First-principles data

formula; symmetry; system; method; average isomer shift relative to Ru metal [mm/s]
Nb2Ru5AlSi2; P4/mbm; 99Ru Mössbauer spectrum; r2SCAN meta-GGA; -0.30
V₄Ru₅Cu; P4/mmm; 99Ru nuclear gamma resonance (NGR) spectrum; r2SCAN meta-GGA; 0.01
Sc₂Ru₃Ga₃; Pmmm; 99Ru nuclear gamma resonance (NGR) spectrum; r2SCAN meta-GGA; -0.38
Y₃RuO₆; R-3; 99Ru nuclear gamma resonance (NGR) spectrum; r2SCAN meta-GGA; -0.47